Simulation summary

crystal & space group & method & result \\
\hline
monoclinic Fr₂AuOH & P2₁/m, No. 11 & r2SCAN+rVV10 & O–H nearest-neighbor distance 0.97 Å; Fr–O nearest-neighbor distance 2.90 Å; Fr–Au nearest-neighbor distance 3.63 Å \\
monoclinic CsPaSe₂ (cesium protactinium selenide) & P2₁/m, No. 11 & r2SCAN+rVV10 & Pa–Se nearest-neighbor distance 2.93 Å; Cs–Se nearest-neighbor distance 3.50 Å \\
monoclinic K₃Y₂AcSe₆ (potassium yttrium actinium selenide) & C2/m, No. 12 & r2SCAN+rVV10 & Y–Se nearest-neighbor distance 2.90 Å; Ac–Se nearest-neighbor distance 3.08 Å; K–Se nearest-neighbor distance 3.21 Å \\
monoclinic TlMnGeSe₃ & P2₁/m, No. 11 & r2SCAN+rVV10 & Ge–Se nearest-neighbor distance 2.44 Å; Mn–Se nearest-neighbor distance 2.52 Å; Tl–Se nearest-neighbor distance 3.23 Å \\